Simulation summary

| crystal | symmetry | method | result |
|---|---|---|---|
| NiAs-type chromium(II) selenide | - | DFT-r2SCAN | interband ε_2 at 3 eV 2.8; interband ε_2 at 5 eV 9.3 |
| Na4P3 | Cmcm, no. 63 | DFT-r2SCAN | interband ε_2 at 3 eV 5.5; interband ε_2 at 5 eV 5.0 |
| SrLaMg10 | Pmmm, no. 47 | DFT-r2SCAN | interband ε_2 at 0.5 eV 68; interband ε_2 at 0.75 eV 46; interband ε_2 at 1 eV 41; interband ε_2 at 1.25 eV 36; interband ε_2 at 1.5 eV 33; interband ε_2 at 2 eV 17 |
| Mg3Zn2In | P4/mmm, no. 123 | DFT-r2SCAN | interband ε_2 at 3 eV 7.0; interband ε_2 at 5 eV 1.2 |
| Zr2BC | Cmcm, no. 63 | DFT-r2SCAN | interband ε_2 at 0.5 eV 20; interband ε_2 at 0.75 eV 14; interband ε_2 at 1 eV 11; interband ε_2 at 1.25 eV 13; interband ε_2 at 1.5 eV 17; interband ε_2 at 2 eV 15 |
| Zr3Ru4Zn | R-3m | DFT-r2SCAN | interband ε_2 at 3 eV 24; interband ε_2 at 5 eV 14 |
| LaSc2Te4 | Cmcm, no. 63 | r²SCAN+rVV10 | interband ε_2 at 3 eV 12; interband ε_2 at 5 eV 9.1 |
| LaCeVN4 | Cmcm | DFT-r2SCAN | interband ε_2 at 0.5 eV 6.3; interband ε_2 at 0.75 eV 5.3; interband ε_2 at 1 eV 6.0; interband ε_2 at 1.25 eV 8.9; interband ε_2 at 1.5 eV 11; interband ε_2 at 2 eV 12 |
| Y2RuGa8 | P4/mmm, no. 123 | DFT-r2SCAN | interband ε_2 at 0.5 eV 58; interband ε_2 at 0.75 eV 48; interband ε_2 at 1 eV 41; interband ε_2 at 1.25 eV 37; interband ε_2 at 1.5 eV 33; interband ε_2 at 2 eV 28 |
| V4AlC2P | P-6m2, no. 187 | DFT-r2SCAN | interband ε_2 at 3 eV 15; interband ε_2 at 5 eV 14 |
| Mg2PdPt6 | P42/mnm, no. 136 | DFT-r2SCAN | interband ε_2 at 3 eV 14; interband ε_2 at 5 eV 4.8 |
| Bi2PtO4 | P4/ncc, no. 130 | DFT-r2SCAN | interband ε_2 at 3 eV 3.5; interband ε_2 at 5 eV 5.9 |
| DyPtGe2 | Immm, no. 71 | DFT-r2SCAN | interband ε_2 at 0.5 eV 33; interband ε_2 at 0.75 eV 28; interband ε_2 at 1 eV 20; interband ε_2 at 1.25 eV 16; interband ε_2 at 1.5 eV 19; interband ε_2 at 2 eV 19 |
| SrPt6B2 | P6/mmm | DFT-r2SCAN | interband ε_2 at 0.5 eV 34; interband ε_2 at 0.75 eV 36; interband ε_2 at 1 eV 37; interband ε_2 at 1.25 eV 31; interband ε_2 at 1.5 eV 17; interband ε_2 at 2 eV 15 |
| NbS | P-6m2 | DFT-r2SCAN | interband ε_2 at 0.5 eV 14; interband ε_2 at 0.75 eV 29; interband ε_2 at 1 eV 31; interband ε_2 at 1.25 eV 19; interband ε_2 at 1.5 eV 9.2; interband ε_2 at 2 eV 7.6 |
| VNi9Ge2 | P4/mmm, no. 123 | DFT-r2SCAN | interband ε_2 at 0.5 eV 44; interband ε_2 at 0.75 eV 68; interband ε_2 at 1 eV 60; interband ε_2 at 1.25 eV 70; interband ε_2 at 1.5 eV 56; interband ε_2 at 2 eV 30 |